Calculated properties

## HfAs2O7 [R-3, #148]
HSE06 results
cell volume V (hexagonal axes, Z = 3): 522.0 Å³
volume per atom: 17.40 Å³